First-principles data

| formula | space group | case | theory | remark | result |
|---|---|---|---|---|---|
| hexagonal TiRhPd | #194 | - | r2SCAN | - | ε2^inter(3 eV) 26; ε2^inter(5 eV) 8.2 |
| MgO (100) on B6As (10-11) | - | - | r2SCAN+rVV10 with HSE06 band edges | - | Ev(film) - Ev(substrate) 0.575 eV; Ec(film) - Ec(substrate) 3.88 eV |
| orthorhombic Hf6Co5 | #71 | - | r2SCAN | - | electronic density of states at the Fermi level N(EF) 0.50 per eV per atom |
| tetragonal CsRb2KH4 | #123 | -3% isotropic strain within the (001) plane | r2SCAN | - | lowest optical-branch frequency at the BZ center (negative for an imaginary mode) 33.21 1/cm |
| Tm2NiSn6 | Cmmm | - | r2SCAN | - | Ni–Sn nearest-neighbor distance 2.67 Å; Sn–Sn nearest-neighbor distance 2.94 Å; Tm–Sn nearest-neighbor distance 3.14 Å |
| rhombohedral ordered Mg0.5Cd0.5Te | #160 | cadmium antisite on the tellurium site (Cd_{Te}), Wyckoff position 3a (0, 0, 0.88) | r2SCAN+rVV10 with HSE06 band edges | - | number of unpaired electrons per defect of charge +2 0.00; number of unpaired electrons per defect of charge +1 1; number of unpaired electrons per defect of charge 0 0.00; number of unpaired electrons per defect of charge -1 1 |
| Ca6Al2NF | Fm-3m | - | r2SCAN | - | n(Al 3p) per atom summed over filled states 3.5; centroid of the occupied Al 3p PDOS (EF = 0) -0.87 eV; n(N 2p) per atom summed over filled states 4.9; centroid of the occupied N 2p PDOS (EF = 0) -2.67 eV; n(F 2p) per atom summed over filled states 5.8; centroid of the occupied F 2p PDOS (EF = 0) -8.11 eV |
| tetragonal MgZrN2 | #141 | magnesium interstitial (Mg_{i}) | HSE06 | further charges may be stable | trap level Et − Ev (2+/+) 1.60 eV; trap depth Ec − Et (2+/+) 0.00 eV; trap level Et − Ev (+/0) 1.60 eV; trap depth Ec − Et (+/0) 0.00 eV |
| KHf(CO3)(PO4) | P21 | - | r2SCAN | - | n(P 3p) per atom summed over filled states 1.0; VBM-referenced center of mass of the occupied P 3p partial DOS -5.59 eV; n(O 2p) per atom summed over filled states 4.9; VBM-referenced center of mass of the occupied O 2p partial DOS -2.89 eV |
| monoclinic CaZn(TeO3)2 | #15 | - | r2SCAN+rVV10 | - | stiffness coefficient c44 12.0 GPa; stiffness coefficient c55 18.6 GPa; stiffness coefficient c66 14.5 GPa; stiffness coefficient c15 -1.3 GPa; stiffness coefficient c25 8.5 GPa; stiffness coefficient c35 18.2 GPa |
| cubic Ni3PdTl8 | #221 | - | WC | doubtful | DOS within ~0.4 eV of EF 0.536 states/eV per atom |
| rhombohedral RbLuO2 | #166 | - | r2SCAN shifted to the HSE06 gap | - | refractive index n (λ → ∞) 1.86; electronic dielectric constant 3.45; index of refraction at 589 nm 1.89; static electronic birefringence 0.055; Δn(589 nm) 0.059; constringence 43 |